| compound | symmetry | case | method | result |
|---|---|---|---|---|
| AgGaCl4 | P-42c | - | r2SCAN+rVV10 | energy above hull 25 meV/atom; cohesive energy 3.06 eV/atom; density 3.21 g/cm³ |
| KNaHfCl$_{6}$ | P-31c | - | r2SCAN+rVV10 | energy above hull 21 meV/atom; cohesive energy 4.09 eV/atom; density 2.90 g/cm³; formation energy with spin-orbit coupling -2.238 eV/atom |
| Sb$_{2}$AsSe$_{2}$ | C2/m | - | r2SCAN+D4 | bulk modulus 30 GPa |
| InS | Pnnm | Y substituting for In, 1 in 16 | MACE-MPA-0 (machine-learned potential) | substitution energy -2.2 eV |